We ran r2SCAN on V6Co16Si7 in No. 225 and found that its net moment is 0.00 μB/formula unit.

We ran PBEsol on OsAlCl6 in No. 166 (remark: not the ground state) and found that its net moment is 0.00 μB/formula unit.

We ran r2SCAN on Sr2Ir3Ga in No. 166 and found that its net moment is 0.00 μB/formula unit.

When GdTe2 in No. 129 is calculated with r2SCAN (remark: the magnetic order is undecided), the net moment is 0.00 μB/formula unit.

When Al4AsP3 in No. 215 is calculated with r2SCAN, the net moment is 0.00 μB/formula unit.

We ran optB86b-vdW on Sb4As2Se3 in No. 164 and found that its net moment is 0.00 μB/formula unit.

We ran HSE06 on NdScSi in No. 139 and found that its net moment is 4.01 μB/formula unit.

We ran r2SCAN on Li2SrEuF6 in No. 155 and found that its net moment is 7.0 μB/formula unit.